First-principles data

## PbI2 on GeBi2Te4
r2SCAN+rVV10 results
binding energy: 10.59 meV/Å²
spacing: 3.761 Å

## In2Se3-tet on ZrSeS
r2SCAN+rVV10 results
binding energy: 12.87 meV/Å²
spacing: 3.371 Å
interface dipole: -0.123 eV

## 1L-SnS/1L-MoTe$_2$
r2SCAN+rVV10 results
binding energy: 19.63 meV/Å²
spacing: 3.565 Å
interface dipole: 0.022 eV

## 1L-PtTe$_2$/1L-PtSeS
r2SCAN+rVV10 results
remark: unreliable, as it has next to no gap
binding energy: 15.32 meV/Å²
spacing: 3.45 Å
interface dipole: -0.319 eV

## GaSe on InSe
r2SCAN+rVV10 results
binding energy: 11.7 meV/Å²
spacing: 3.52 Å
interface dipole: -0.0165 eV

## 1L-MoTe$_2$/1L-ZrNCl
r2SCAN+rVV10 results
binding energy: 14.03 meV/Å²
spacing: 3.637 Å
interface dipole: 0.094 eV

## WSi2N4 on Mo0.25W0.75Se2
r2SCAN+rVV10 results
binding energy: 19.29 meV/Å²
spacing: 3.38 Å
interface dipole: -0.137 eV

## 1L-LaOI/1L-HfS$_2$
r2SCAN+rVV10 results
binding energy: 11.5 meV/Å²
spacing: 3.55 Å
interface dipole: -0.0810 eV

## 1L-HgI$_2$/1L-PbBi$_2$Te$_4$
r2SCAN+rVV10 results
binding energy: 10.1 meV/Å²
spacing: 3.65 Å
interface dipole: 0.00420 eV

## 1L-PtSeS/1L-WS$_2$
r2SCAN+rVV10 results
binding energy: 16.2 meV/Å²
spacing: 3.40 Å
interface dipole: 0.0705 eV

## 1L-arsenene/1L-In2Se3-tet
r2SCAN+rVV10 results
binding energy: 11.8 meV/Å²
spacing: 3.62 Å
interface dipole: -0.00465 eV

## 1L-ZrNCl/1L-SnSe$_2$
r2SCAN+rVV10 results
binding energy: 12.0 meV/Å²
spacing: 3.47 Å
interface dipole: -0.0540 eV

## 1L-SnS$_2$/1L-HfNCl
r2SCAN+rVV10 results
binding energy: 12.60 meV/Å²
spacing: 3.374 Å
interface dipole: 0.056 eV

## 1L-CdPSe$_3$/1L-HfNI
r2SCAN+rVV10 results
binding energy: 13.83 meV/Å²
spacing: 3.687 Å
interface dipole: 0.031 eV

## 1L-PtSSe/1L-Mo$_{0.75}$W$_{0.25}$S$_2$
r2SCAN+rVV10 results
binding energy: 16.1 meV/Å²
spacing: 3.44 Å
interface dipole: -0.0487 eV

## 1L-AlOCl/1L-WSTe
r2SCAN+rVV10 results
binding energy: 13.2 meV/Å²
spacing: 3.68 Å
interface dipole: -0.107 eV